Computed values

## manganese metasilicate [No. 148]
HSE06 results
lowest zone-centre optic mode frequency (negative when imaginary): 174.2 cm-1

## MoNi [No. 51]
LDA results
lowest zone-centre optic mode frequency (negative when imaginary): 78.13 cm-1

## PbCO2Cl [C2/m], +1% biaxial strain in the (010) plane
PBEsol results
lowest zone-centre optic mode frequency (negative when imaginary): 34.50 cm-1
direction-averaged optical dielectric constant: 4.674
polarization-averaged long-wavelength refractive index: 2.162

## Ti₃In₅ [No. 47]
HSE06 results
lowest zone-centre optic mode frequency (negative when imaginary): 79.42 cm-1

## Sr₂IrRuFe₂Si₄ [No. 21]
PBEsol results
lowest zone-centre optic mode frequency (negative when imaginary): 113.9 cm-1

## NbCu₂ [No. 139]
BEEF-vdW results
lowest zone-centre optic mode frequency (negative when imaginary): 147.0 cm-1

## MgZrAuZn [No. 216]
PET-OMat-S (machine-learned potential) results
lowest zone-centre optic mode frequency (negative when imaginary): 98.01 cm-1

## NbPtAl2 [P4/mmm], -1.5% uniaxial strain along [001]
PBEsol results
lowest zone-centre optic mode frequency (negative when imaginary): 92.07 cm-1

## Ta₂NbC₂Si [No. 107]
PBEsol results
lowest zone-centre optic mode frequency (negative when imaginary): 87.74 cm-1

## MoPt₃ [No. 123]
r2SCAN results
lowest zone-centre optic mode frequency (negative when imaginary): 75.43 cm-1

## AsCu3 [Pm-3m], at 3 GPa
PBEsol results
lowest zone-centre optic mode frequency (negative when imaginary): 132.3 cm-1

## Fe₄ZrSi₃ [No. 123]
HSE06 results
lowest zone-centre optic mode frequency (negative when imaginary): 186.4 cm-1